In3AlP2Sb2 in Pm by PET-MAD-S 1.6 (machine-learned potential) => cell volume 458.4 Å³, number of atoms in the cell 16
MnFeCoSn in No. 216 by optB88-vdW => cell volume 210.8 Å³, number of formula units Z 4
TaPt2S5Te in No. 8 by r2SCAN+D3(BJ)-ATM => cell volume (Z = 2) 377.2 Å³
Ti2W3N5 in No. 5 by DFT-r2SCAN => cell volume 196.8 Å³, number of atoms in the cell 20
lithium metaborate (LiBO2) in No. 36 by DFT-PBEsol => cell volume 153.4 Å³, number of formula units Z 4
Ag2CdSnTe3S in Cm by DFT-HSE06 => cell volume 503.7 Å³, number of atoms in the cell 16
HfNbN in Cmmm by HISS => cell volume 171.1 Å³, number of atoms in the cell 12
CsUCuSe3 in No. 63 by SevenNet-l3i5 (machine-learned potential) => cell volume (Z = 4) 723.8 Å³, volume per atom 30.16 Å³